[r²SCAN+rVV10] Ca₃Cu₂Ge₂P₄ (space group P3̄m1): solar absorptance of an opaque sample = 62 %, T_vis of a 10 nm film = 28 %, width of the photon-energy range with hyperbolic dispersion = 0.00 eV, average interband ε₂ between 800 and 2500 nm = 1.2
[r²SCAN] CePdAs (space group P6₃/mmc): solar absorptance of an opaque sample = 53 %, T_vis of a 10 nm film = 27 %, width of the photon-energy range with hyperbolic dispersion = 0.00 eV, average interband ε₂ between 800 and 2500 nm = 8.2
[r²SCAN+rVV10] RbGaSnTe₃ (space group Cmcm): solar absorptance of an opaque sample = 67 %, T_vis of a 10 nm film = 45 %, width of the photon-energy range with hyperbolic dispersion = 0.00 eV, average interband ε₂ between 800 and 2500 nm = 3.4
[r²SCAN+rVV10] Ba₂BiAs (space group Cmcm): solar absorptance of an opaque sample = 66 %, T_vis of a 10 nm film = 43 %, width of the photon-energy range with hyperbolic dispersion = 0.00 eV, average interband ε₂ between 800 and 2500 nm = 4.9
[r²SCAN] Pa₃N₄Se (space group P4/mmm): solar absorptance of an opaque sample = 69 %, T_vis of a 10 nm film = 57 %, width of the photon-energy range with hyperbolic dispersion = 0.00 eV, average interband ε₂ between 800 and 2500 nm = 2.5
[r²SCAN] Ag₂S (space group P2₁2₁2₁): solar absorptance of an opaque sample = 67 %, T_vis of a 10 nm film = 44 %, width of the photon-energy range with hyperbolic dispersion = 0.00 eV, average interband ε₂ between 800 and 2500 nm = 3.3
[r²SCAN] VGa₂Al (space group I4̄m2): solar absorptance of an opaque sample = 48 %, T_vis of a 10 nm film = 15 %, width of the photon-energy range with hyperbolic dispersion = 0.00 eV, average interband ε₂ between 800 and 2500 nm = 16
[r²SCAN] YAuSb (space group P6₃/mmc): solar absorptance of an opaque sample = 49 %, T_vis of a 10 nm film = 20 %, width of the photon-energy range with hyperbolic dispersion = 0.00 eV, average interband ε₂ between 800 and 2500 nm = 19
[r²SCAN] Dy₃InC (space group Pm3̄m): solar absorptance of an opaque sample = 54 %, T_vis of a 10 nm film = 26 %, average interband ε₂ between 800 and 2500 nm = 17
[r²SCAN+rVV10] Ba₂RhAs (space group Amm2): solar absorptance of an opaque sample = 56 %, T_vis of a 10 nm film = 29 %, width of the photon-energy range with hyperbolic dispersion = 0.00 eV, average interband ε₂ between 800 and 2500 nm = 8.2
[r²SCAN] BaSrCuGe₂Si (space group Fmmm): solar absorptance of an opaque sample = 57 %, T_vis of a 10 nm film = 29 %, width of the photon-energy range with hyperbolic dispersion = 0.00 eV, average interband ε₂ between 800 and 2500 nm = 16